Compound  Space group  Case  Theory  S (600 K, doping 1e+18 cm⁻³) [uV/K]  S (600 K, doping 1e+19 cm⁻³) [uV/K]  S (600 K, doping 1e+20 cm⁻³) [uV/K]
AlBiBa₂O₆  Fm3̄m, No. 225  conduction electrons  HSE06+SOC  -370  -184  -59